We ran LDA (VWN) on Nb2Mo in I4/mmm and found that its density of states within about 0.2 eV of the Fermi energy is 0.900 states/eV per atom and its mean carrier speed at the Fermi energy is 5.364 10⁵ m/s.
We ran DFT-PBE on Ba₃Er₂P₄S₁₆ in Pbcn, no. 60 and found that its formation enthalpy is -1.19 eV per atom.
When HgMg₃Te₄ in Amm2, no. 38 (ε_[001] = +2%, uniaxial) is calculated with DFT-PBEsol, the lowest Γ-point phonon frequency excluding acoustic modes (imaginary reported as negative) is 22.90 cm^-1.
We ran r²SCAN+rVV10 on a-Hf₀.₅₄La₀.₂₄Al₀.₁₁Ti₀.₁₁Ox (remark: a learned potential made the glass; this method failed its lab check; its conductivities tend to be low) and found that its thermal conductivity (Allen-Feldman, 600 K) is 0.928 W/m-K.
We ran r²SCAN+rVV10 on Im3̄m Fe(110) on top of P4̄m2 Ga₂AsP(100) [zincblende (110)] (remark: this method failed a lab check: work of separation) and found that its work of interfacial separation is 2.82 J m⁻².
When Pd₂AuBi₄ in R3̄m, no. 166 is calculated with DFT (r2SCAN), the mean atomic volume is 25.1 Å^3/atom.
When Mg14SiBi in P-6m2 is calculated with DFT (r2SCAN), the ε2^inter(0.5 eV) is 118, the ε2^inter(0.75 eV) is 98, the ε2^inter(1 eV) is 79, the ε2^inter(1.25 eV) is 55, the ε2^inter(1.5 eV) is 47 and the ε2^inter(2 eV) is 23.
When a native Rb interstitial in RbPaS₃ in Pm3̄m, no. 221 is calculated with r²SCAN+rVV10 with HSE06 band edges (remark: further charges may be stable), the zero-phonon line (ZPL) for hole capture at q = 0 is 1.72 eV, the Franck–Condon shift for hole capture at charge 0 is 0.38 eV, the average phonon energy for hole capture in charge state 0 is 49 meV, the lower limit of the Huang-Rhys parameter for hole capture at q = 0 is 7.7, the classical activation barrier to radiationless hole capture at a centre of charge 0 is 1.21 eV and the PL peak position for radiative hole capture by the 0 charge state is 1.35 eV.
When Cs₃RbCr₂O₈ in P3̄m1, no. 164 is calculated with DFT (r2SCAN), the mh (∥ ab) is 14 mₑ and the hole effective mass along the c axis is 6.4 mₑ.
When F4̄3m GaP(100) with an I4/mmm In(110) overlayer is calculated with r²SCAN+rVV10 with HSE06 band edges (remark: this method failed a lab check: a barrier's change between two metals on one substrate), the Schottky barrier Φn is 1.50 eV and the Schottky barrier Φp is 0.714 eV. As measured, In on GaP has a Schottky barrier for holes of 1.04 eV ((110) face, laterally homogeneous, image-force corrected, I/V).
When NaBaNbSe4 in P21/m is calculated with r²SCAN+rVV10 shifted to the HSE06 gap, the RI at 589 nm (vibration direction 27° from a) is 2.72, the refractive index along the b axis at 589 nm is 2.85 and the refractive index n for 589 nm light polarised at 45° to the c axis is 2.87.
We ran DFT (r2SCAN) on BaY₄Zn₅ in P4/mmm, no. 123 and found that its colour parameter L* is 77, its a* is 0.00, its b* is 1 and its C* is 1.